{"compound": "orthorhombic Au1 La4 Pt3", "space_group": "Pmm2", "method": "GGA-PBEsol", "volume per atom [Å^3/atom]": 24.9}
{"compound": "trigonal Mo2 Re1", "space_group": "P-3m1", "method": "r²SCAN", "volume per atom [Å^3/atom]": 15.3}